Calculated properties

crystal	space group	system	theory	remark	result
TiNbSi4	F222	-	DFT (PBEsol)	-	volume 14 Å³ per atom
LaSb2	Cmce	(001) surface, ending in Sb over La	r2SCAN+rVV10	-	surface energy 1.0 J/m²
InNbO3	R-3	-	r2SCAN + spin-orbit coupling	The undoped crystal's own electrons and holes change the coefficient by 10 μV/K or more up to 10¹⁸ per cm³ at 900 K, and the second set's often at heavier doping and lower temperature too. Those values hang on the gap, and on giving electrons and holes the same relaxation time. r2SCAN usually makes a gap too narrow. HSE06 gives these bands a gap of 1.53 eV	undoped conductivity over relaxation time (a, 600 K) 0.00038 ×10¹⁸ per Ω m s; undoped conductivity over relaxation time (a, 900 K) 0.021 ×10¹⁸ per Ω m s; undoped conductivity over relaxation time (c, 600 K) 0.00026 ×10¹⁸ per Ω m s; undoped conductivity over relaxation time (c, 900 K) 0.013 ×10¹⁸ per Ω m s
Zn2GaPN4	I-4	P-on-N antisite	r2SCAN, against HSE06's band edges	-	defect's donor level, below the conduction-band bottom 3.03 eV; defect's deepest level, from the nearer band edge 0.85 eV; peak of the defect's emission 2.65 eV; defect's classical barrier to capture 4.57 eV
Ta2FePt6	C2/m	-	r2SCAN meta-GGA	-	field gradient Vzz (Ta) -5.51 ×10²¹ V/m²; quadrupole coupling size (Ta) 423 MHz; highest NQR line (Ta) 87.9 MHz; field gradient Vzz (Fe) -3.64 ×10²¹ V/m²; field gradient's asymmetry (Fe) 0.80
Nb2RuNi	P4/mmm	on the lattice of W2RuNi	HSE06 hybrid DFT	without LO-TO splitting	highest zone-center phonon 306 cm⁻¹
cubic double perovskite Sr2MgTeO6	Fm-3m	electrons	r2SCAN + spin-orbit coupling	-	Seebeck coefficient at 900 K (doping 1e+18 per cm³) -520 μV/K; Seebeck coefficient at 900 K (doping 1e+19 per cm³) -324 μV/K; Seebeck coefficient at 900 K (doping 1e+20 per cm³) -146 μV/K
InS	P-6m2	-	r2SCAN + spin-orbit coupling	-	undoped Seebeck coefficient (a, 900 K) -603 μV/K
Nb2O5 glass	-	Sb at the Nb position, mean value for the sites sampled	HSE06 hybrid DFT	this method failed its lab check; a learned potential made the glass; the carrier often lies away from the defect	transition level above valence band (+1/0) 0.98 eV; transition level below conduction band (+1/0) 3.34 eV
Y6Bi3TeSe2	C2/m	(010) surface plane, d_slab = 19.2 Å	HSE06 hybrid DFT	-	density of states within about 0.2 eV of the Fermi level 0.399 states/eV per atom
Ca2RhO3	Immm	-	HSE06 hybrid DFT	-	calculated gap of one spin 2.41 eV
MgRhGe	Pnma	-	r2SCAN meta-GGA	-	elastic constant (C44) 33.5 GPa; elastic constant (C55) 48.1 GPa; elastic constant (C66) 37.6 GPa